Simulation summary

Crystal	Space group	Case	Method	Remark	Result
Ni8Ga2Sb	C2/m, #12	-	PBEsol+DMFT	-	largest lasting magnetic moment of any d shell in the paramagnetic regime 0.109 μB; maximum equal-time d-shell moment 0.998 μB; quasiparticle mass renormalisation 1.516
Ca2CrNbO6	P21/c, #14	(010) slab, 8.2 Å thin film	PBEsol+DMFT	not the ground state	largest lasting magnetic moment of any d shell in the paramagnetic regime 2.897 μB; maximum equal-time d-shell moment 3.042 μB
Ti5Te4	I4/m, #87	-	PBEsol+DMFT	-	largest lasting magnetic moment of any d shell in the paramagnetic regime 0.253 μB; maximum equal-time d-shell moment 1.705 μB
PdNi5	P-6m2, #187	(11-20) slab, 3.8 Å thin film	PBEsol+DMFT	-	largest lasting magnetic moment of any d shell in the paramagnetic regime 0.815 μB; maximum equal-time d-shell moment 1.044 μB; quasiparticle mass renormalisation 5.075